At the r2SCAN-L level, Hf2 Se1 Ta2 Te1 (space group Imma, #74) (remark: doubtful: it includes the strain energy of another functional's geometry) shows a formation energy of -0.64 eV/atom.